Computed values

At the r2SCAN+U level, ZrFe2F8 in No. 12 shows a calculated E_g of 3.07 eV.
According to r2SCAN, Mg2Cd3ZnTe6 in C222 (remark: without LO-TO splitting) has a highest optical phonon frequency at Γ of 261 cm-1.
According to r2SCAN, InPdSr(112) in No. 62 has a WF of 3.22 eV.
At the r2SCAN+rVV10 level, PtY7Br12 in No. 148 shows a magnetic moment per atom of 0.05 μB/atom.
According to r2SCAN, Zn5S4Se in No. 119 has an a-axis length of 3.851 Å, a lattice constant c of 27.19 Å, a D_calc of 4.399 g/cc, a mean nearest-neighbour (NN) spacing of 2.349 Å and a shortest interatomic distance of 2.340 Å.
At the HSE06 level, SnGe2Si5 in Pmm2 shows an average volume per atom of 22.4 Å³/atom.
At the r2SCAN level, SnTiPt2 in No. 63 shows a V_zz at the Ti nucleus of 3.56 ×10²¹ V/m², an asymmetry parameter η of the Ti EFG tensor of 0.71, an absolute value of the nuclear quadrupole coupling constant of titanium of 21.3 MHz, a highest pure quadrupole resonance frequency of titanium of 4.31 MHz, a V_zz at the Sn nucleus of 12.7 ×10²¹ V/m² and an asymmetry parameter η of the Sn EFG tensor of 0.93.
According to r2SCAN+rVV10, Ca2SbF in No. 64 has an effective hole mass parallel to a of 0.25 m0, a c-axis hole effective mass of 0.37 m0 and an effective hole mass parallel to b of 0.95 m0.
According to r2SCAN, Ga2ScZr6C3 in No. 12 has a D_calc of 6.096 g/cc, a mean nearest-neighbour (NN) spacing of 2.449 Å, an a-axis length of 5.752 Å, a lattice parameter b of 9.909 Å, a lattice constant c of 7.566 Å and an angle between the a and c axes of the conventional cell of 104.1 degrees.
Experiment gives CoSn1.5Te1.5 (alloy, trigonal, R-3) a density of 7.5 g/cm³ (calculated from X-ray cell). According to r2SCAN, Sn3Co2Te3 in No. 148 has a D_calc of 7.46 g/cc, a decomposition energy ΔE_d (compound minus competing phases) of -14 meV per atom and an energy of cohesion of 3.47 eV atom⁻¹.
At the r2SCAN+rVV10 shifted to the HSE06 gap level, C12H10N2O3 in No. 2 shows a refractive index at 589 nm for light polarized almost perpendicular to the bc plane of 1.55, an index of refraction at 589 nm for light polarized 24° from the c-axis of 2.00 and an index of refraction at 20° to the b-axis for a wavelength of 589 nm of 2.08.
At the r2SCAN+rVV10 level, CdAg2SiTe4 in No. 121 shows a shear modulus μ of 13.9 GPa, a Young's modulus of 38.0 GPa, a ν of 0.37, a D_calc of 5.81 g/cc, a bulk modulus B of 47.8 GPa and a universal anisotropic index of 0.74.
At the r2SCAN with HSE06 band edges level, the CaCd–a-ZrO2 interface (remark: a learned potential made the glass; doubtful) shows a p-type Schottky barrier of 4.36 eV.
At the HSE06 level, B on N's site next to B on N's site in h-BN in P63/mmc shows a net spin magnetic moment m_s at defect charge +1 of 1 μB, a net spin magnetic moment m_s at defect charge 0 of 0 μB, a net spin magnetic moment m_s at defect charge -1 of 1 μB and a net spin magnetic moment m_s at defect charge -2 of 0 μB.
At the r2SCAN level, Sn3Ti2Zr4C3 in No. 15 shows an average volume per atom of 17.0 Å³/atom.
At the r2SCAN level, Sn5Ni2 in No. 15 shows an average volume per atom of 20.7 Å³/atom.